Calculated properties

When B on Si's site next to interstitial O in diamond cubic Si in Fd-3m is calculated with DFT-HSE06 (remark: shallow levels aren't counted), the only stable charge state is -1 e. We ran DFT-HSE06 on the C_As–Si_Ga center in CuAu-I ordered InGaAs2 (ordered alloy phase) (remark: C_As–Si_Ga(0) can rearrange into a lower defect; shallow levels aren't counted) and found that its only stable charge state is 0 e. We ran DFT-HSE06 on Na on Sn's site next to a vacancy of Sn in alpha-SnO in P4/nmm (remark: shallow levels aren't counted) and found that its only stable charge state is -3 e.